When CsCu<sub>3</sub>O<sub>2</sub> (space group #164) is calculated with HSE06, the unit-cell volume (Z = 1) is 135.5 Å³.
When Ni<sub>6</sub>PSn<sub>2</sub> (space group #189) is calculated with PBE, the unit-cell volume (9 atoms) is 121.5 Å³ and the volume per atom is 13.50 Å³.
We ran PBE+U on Mn<sub>3</sub>Ni<sub>4</sub>AgO<sub>12</sub> (space group #148) and found that its unit-cell volume (hexagonal axes) is 595.2 Å³ and its number of atoms in the cell is 60.
We ran r²SCAN+D4 on Al2SeSCl2 (space group Pm) and found that its unit-cell volume (Z = 1) is 147.4 Å³.
We ran r2SCAN on Mg<sub>2</sub>Pd<sub>5</sub>Te (space group #55) and found that its unit-cell volume is 259.4 Å³ and its number of atoms in the cell is 16.
When KNa<sub>2</sub>VSe<sub>4</sub> (space group #121) is calculated with WC, the unit-cell volume (16 atoms) is 459.1 Å³.
When PbZn<sub>5</sub>S<sub>6</sub> (space group #156) is calculated with SevenNet-0 (machine-learned potential), the unit-cell volume is 264.7 Å³, the number of atoms in the cell is 12 and the volume per atom is 22.05 Å³.
We ran r²SCAN+rVV10 on NiCoCrNbO<sub>6</sub> (space group #148) and found that its unit-cell volume (hexagonal axes, Z = 6) is 616.2 Å³ and its volume per atom is 10.27 Å³.
When InSnSiN3 (space group P63) is calculated with r²SCAN+rVV10, the unit-cell volume (Z = 6) is 553.3 Å³.
We ran HSE12s on CdMgSe<sub>2</sub> (space group #26) and found that its unit-cell volume is 220.5 Å³, its number of formula units Z is 2 and its volume per atom is 27.57 Å³.
We ran PET-OMAD-S (machine-learned potential) on RuPt (space group #123) and found that its unit-cell volume is 28.23 Å³ and its number of formula units Z is 1.
When Y<sub>4</sub>NiPt<sub>3</sub>Sb<sub>4</sub> (space group #215) is calculated with r²SCAN+rVV10, the unit-cell volume (12 atoms) is 274.9 Å³.
We ran PBE on Li<sub>2</sub>BaTe<sub>2</sub> (space group #164) and found that its unit-cell volume is 157.8 Å³, its number of atoms in the cell is 5 and its volume per atom is 31.56 Å³.
We ran EAM (force field) on Zr<sub>3</sub>FeCu (space group #69) and found that its unit-cell volume is 714.1 Å³, its number of atoms in the cell is 40 and its volume per atom is 17.85 Å³.
When MgHfPdCu (space group #216) is calculated with r2SCAN, the unit-cell volume (Z = 4) is 262.7 Å³.
We ran PET-MAD-S 1.6 (machine-learned potential) on Y<sub>3</sub>Sc<sub>3</sub>AsS<sub>5</sub> (space group #8) and found that its unit-cell volume (24 atoms) is 479.2 Å³.
We ran r2SCAN on Pr<sub>12</sub>MgNi<sub>6</sub> (space group #204) and found that its unit-cell volume (Z = 2) is 1051 Å³.
We ran PBE+D3(BJ) on CuZnAsBr (space group #160) and found that its unit-cell volume (hexagonal axes) is 270.1 Å³, its number of atoms in the cell is 12 and its volume per atom is 22.51 Å³.
When LiAlTe<sub>2</sub> (space group #164) is calculated with SCAN+rVV10, the unit-cell volume (Z = 1) is 95.73 Å³.
We ran rev-vdW-DF2 on PbBiAsS (space group #160) and found that its unit-cell volume (hexagonal axes, 12 atoms) is 331.0 Å³.
We ran r2SCAN on KBiP₂O₇ (space group Cmcm, orthorhombic) and found that its unit-cell volume is 664.4 Å³ and its number of formula units Z is 4.
When δ-AuSn (space group P63/mmc) is calculated with PET-OMAD-S (machine-learned potential), the unit-cell volume (4 atoms) is 89.96 Å³ and the volume per atom is 22.49 Å³.
We ran r²SCAN+rVV10 on Mg<sub>2</sub>HgZnTe<sub>4</sub> (space group #25) and found that its unit-cell volume is 258.5 Å³, its number of formula units Z is 1 and its volume per atom is 32.32 Å³.
When Ti<sub>2</sub>PtCuAl<sub>2</sub> (space group #187) is calculated with MACE-MPA-0 (machine-learned potential), the unit-cell volume is 90.08 Å³ and the number of formula units Z is 1.
When LiH (space group Fm-3m) is calculated with PET-OMAD-S (machine-learned potential), the unit-cell volume (Z = 4) is 62.40 Å³.
We ran PBEsol on KNbO<sub>3</sub> (space group #6) and found that its unit-cell volume (Z = 1) is 64.13 Å³.
We ran r²SCAN+rVV10 on LiCu2O2 (space group Pnma) and found that its unit-cell volume (Z = 4) is 197.2 Å³ and its volume per atom is 9.860 Å³.
We ran r2SCAN on Ti<sub>2</sub>Mo<sub>5</sub> (space group #12) and found that its unit-cell volume (14 atoms) is 219.2 Å³.
When GaAlNP (space group #26) is calculated with PBE, the unit-cell volume (8 atoms) is 123.3 Å³.
When CsCoO<sub>2</sub> (space group #43) is calculated with r²SCAN+U, the unit-cell volume (Z = 8) is 573.8 Å³.
We ran r2SCAN on MgHg<sub>3</sub>ZnTe<sub>5</sub> (space group #160) and found that its unit-cell volume (hexagonal axes) is 1013 Å³ and its number of formula units Z is 3.
We ran SevenNet-0 (machine-learned potential) on RhCo (space group #187) and found that its unit-cell volume is 25.22 Å³ and its number of atoms in the cell is 2.